r2SCAN+rVV10 predicts that Ba₂CN₂Cl₂ (#12) (absolute temperature 300 K) has a lattice thermal conductivity (c) of 3.0 W/(m K). r2SCAN+rVV10 predicts that InGa2Te4 (I-42m) has a mean Bader charge (In) of 0.79 e, a mean Bader charge (Ga) of 0.58 e and a mean Bader charge (Te) of -0.48 e. r2SCAN+D3(BJ)-ATM gives CdAl2SeTe3 (P1) a volume of 30.7 Å³/atom. r2SCAN gives CsPtS₂O₈ (#2) an electrons per atom (filled shells, Cs 5p) of 6.0, a band centre from the valence band top (filled shells, Cs 5p) of -5.76 eV, an electrons per atom (filled shells, Pt 5d) of 8.0, a band centre from the valence band top (filled shells, Pt 5d) of -2.00 eV, an electrons per atom (filled shells, S 3p) of 1.3 and a band centre from the valence band top (filled shells, S 3p) of -6.59 eV. r2SCAN predicts that PdCsH₃ (#194) has a mean Bader basin volume (Cs) of 41.3 Å³, a mean Bader basin volume (Pd) of 20.8 Å³ and a mean Bader basin volume (H) of 9.5 Å³. r2SCAN with spin–orbit coupling gives CuSi2P3 (Imm2) (remark: The undoped crystal's own electrons and holes change the coefficient by 10 μV/K or more up to 10²⁰ per cm³ at 300 K, up to 10²⁰ at 600 K and up to 10²⁰ at 900 K, and the second set's often at heavier doping and lower temperature too. Those values, of which some even have their sign reversed, hang on the overlap, and on giving electrons and holes the same relaxation time. r2SCAN can close a real gap. HSE06 gives these bands a gap of 0.27 eV) a undoped conductivity over relaxation time (a, 300 K) of 17 ×10¹⁸ per Ω m s, a undoped conductivity over relaxation time (a, 600 K) of 32 ×10¹⁸ per Ω m s, a undoped conductivity over relaxation time (a, 900 K) of 47 ×10¹⁸ per Ω m s, a undoped conductivity over relaxation time (b, 300 K) of 2.2 ×10¹⁸ per Ω m s, a undoped conductivity over relaxation time (b, 600 K) of 3.5 ×10¹⁸ per Ω m s and a undoped conductivity over relaxation time (b, 900 K) of 5.0 ×10¹⁸ per Ω m s. r2SCAN with spin–orbit coupling gives BiInS2 (R-3m) (remark: The undoped crystal's own electrons and holes change the coefficient by 10 μV/K or more up to 10²¹ per cm³ at 300 K, up to 10²¹ at 600 K and up to 10²¹ at 900 K, and the second set's often at heavier doping and lower temperature too. Those values, of which some even have their sign reversed, hang on the overlap, and on giving electrons and holes the same relaxation time. r2SCAN can close a real gap. HSE06 gives these bands no gap) a undoped conductivity over relaxation time (300 K) of 300 ×10¹⁸ per Ω m s, a undoped conductivity over relaxation time (600 K) of 300 ×10¹⁸ per Ω m s and a undoped conductivity over relaxation time (900 K) of 300 ×10¹⁸ per Ω m s. r2SCAN with HSE06 band edges predicts that a Ni-site vacancy in NiSrF₆ (#166) (remark: further charges may be stable) has a unpaired electrons (charge +1) of 1, a unpaired electrons (charge 0) of 4, a unpaired electrons (charge -1) of 1, a unpaired electrons (charge -2) of 0.00 and a unpaired electrons (charge -4) of 0.00. r2SCAN predicts that Pu₂KO₇ (#65) has a states at Fermi level with spin-orbit coupling of 0.26 per eV per atom. r2SCAN gives the (101̄1) Mo₆SrS₈ surface (#148) (a half layer of Sr termination above S) a tensile surface stress averaged over directions of -0.1 N/m. r2SCAN+rVV10 gives Pt (001) deposited on BaSO₄ (001) (remark: this method failed a lab check: a work of adhesion's change between two substrates) a work of separation of 0.63 J/m², a work of adhesion (at most twice the metal's surface energy) of 0.63 J/m² and a contact angle of 139 degrees. r2SCAN gives Fe₁₀ScSi₂ (#71) a states at the Fermi level of 0.54 per eV per atom.